According to r2SCAN+rVV10, the rubidium bismuth hydride Rb$_4$BiH (Cmcm) has a unit-cell volume of 945.1 Å³ and a number of atoms in the cell of 24.
At the GGA-PBE level, LiSr2AlO4 (Cmc21) shows a unit-cell volume (Z = 4) of 446.1 Å³ and a volume per atom of 13.94 Å³.
At the r2SCAN meta-GGA level, the rubidium hafnium nitride RbHf$_4$N$_5$ (P6$_3$/mmc) shows a unit-cell volume (Z = 2) of 265.2 Å³ and a volume per atom of 13.26 Å³.
According to r2SCAN+rVV10, the strontium cerium thorium arsenide Sr$_3$CeTh$_2$As$_6$ (C2/m) has a unit-cell volume (24 atoms) of 696.0 Å³.
According to r2SCAN meta-GGA, CsTaSb2O8 (C2/m) has a unit-cell volume (Z = 2) of 469.0 Å³.
At the r2SCAN+U level, the chromium oxide Cr$_2$O$_3$ (R$\bar{3}$) shows a unit-cell volume (hexagonal axes, 60 atoms) of 604.8 Å³.
At the HSEsol level, α-V$_2$O$_5$ (Pmmn) shows a unit-cell volume (14 atoms) of 177.2 Å³.
At the GGA-PBEsol level, CaRhFeAsP (C2) shows a unit-cell volume of 158.1 Å³ and a number of formula units Z of 2.
At the GGA-PBEsol level, intermetallic GdY$_2$Ag$_3$In$_3$ (Amm2) shows a unit-cell volume of 406.9 Å³ and a number of atoms in the cell of 18.
At the DFT-LDA level, MoRu2Ni (P4/mmm) shows a unit-cell volume (4 atoms) of 50.97 Å³.
At the GGA-PBEsol level, high-pressure orthorhombic FeP$_4$ shows a unit-cell volume (Z = 4) of 274.6 Å³ and a volume per atom of 13.73 Å³.
According to r2SCAN meta-GGA, the niobium vanadium carbide Nb$_2$VC$_2$ (P3m1) has a unit-cell volume of 60.75 Å³ and a number of formula units Z of 1.
According to r2SCANh, BaNb2O6 (Pbam) has a unit-cell volume of 248.4 Å³, a number of atoms in the cell of 18 and a volume per atom of 13.80 Å³.
At the r2SCAN+rVV10 level, the lead oxide Pb$_2$O$_3$ (Pmn2$_1$) shows a unit-cell volume of 168.7 Å³, a number of formula units Z of 2 and a volume per atom of 16.87 Å³.
At the PET-MAD-S 1.6 (machine-learned potential) level, the zirconium germanide ZrGe (Pnma) shows a unit-cell volume of 151.4 Å³ and a number of formula units Z of 4.
According to DFT-LDA, Al2PSb (R3m) has a unit-cell volume (hexagonal axes) of 575.4 Å³ and a number of formula units Z of 6.
At the HSE06 hybrid DFT level, the hafnium tantalum germanide HfTaGe$_4$ (C2/m) shows a unit-cell volume of 203.9 Å³, a number of formula units Z of 2 and a volume per atom of 16.99 Å³.
According to r2SCAN meta-GGA, monoclinic GaAlO3 (C2/m) has a unit-cell volume (20 atoms) of 196.8 Å³.
According to r2SCAN meta-GGA, the gadolinium thulium copper oxide GdTmCu$_2$O$_4$ (P$\bar{3}$m1) has a unit-cell volume (8 atoms) of 122.2 Å³.
According to HSE06 hybrid DFT, YRh2Al2 (I4/mmm) has a unit-cell volume of 176.1 Å³ and a number of formula units Z of 2.
At the DFT-LDA level, rutile FeF$_2$ (P4$_2$/mnm) shows a unit-cell volume of 65.16 Å³, a number of formula units Z of 2 and a volume per atom of 10.86 Å³.
According to vdW-DF2, the strontium bismuth oxide SrBi$_2$O$_6$ (P$\bar{3}$1m) has a unit-cell volume (9 atoms) of 156.2 Å³.
According to GGA-PBEsol, the thallium manganese oxide TlMnO$_2$ (P$\bar{1}$) has a unit-cell volume of 129.8 Å³ and a number of formula units Z of 2.
At the r2SCAN meta-GGA level, the scandium manganese phosphide ScMnP (P6$_3$mc) shows a unit-cell volume (6 atoms) of 94.44 Å³.
According to GGA-PBE, CsCl-type InRh (Pm-3m) has a unit-cell volume of 33.94 Å³ and a number of atoms in the cell of 2.
According to PET-OMat-S (machine-learned potential), Sc$_2$Ni$_4$SiGeC$_2$ (Amm2) has a unit-cell volume of 253.0 Å³, a number of formula units Z of 2 and a volume per atom of 12.65 Å³.
At the DFT-LDA level, NaHSe (P2$_1$/m) shows a unit-cell volume (Z = 2) of 105.7 Å³.
At the PW91 level, the ruthenium silicide RuSi$_2$ (Fm$\bar{3}$m) shows a unit-cell volume of 186.7 Å³ and a number of atoms in the cell of 12.
At the r2SCAN+rVV10 level, the lanthanum indium germanide La$_3$In$_4$Ge (I4/mcm) shows a unit-cell volume of 902.4 Å³ and a number of atoms in the cell of 32.
According to DFT-LDA, BeCd$_3$Te$_2$Se$_2$ (Cmm2) has a unit-cell volume (16 atoms) of 425.6 Å³.
According to r2SCAN meta-GGA, intermetallic Lu$_2$RhIr (P4/mmm) has a unit-cell volume (Z = 1) of 74.16 Å³.
At the r2SCAN+rVV10 level, C20H22CuO4 (P-1) shows a unit-cell volume (Z = 1) of 422.5 Å³ and a volume per atom of 8.990 Å³.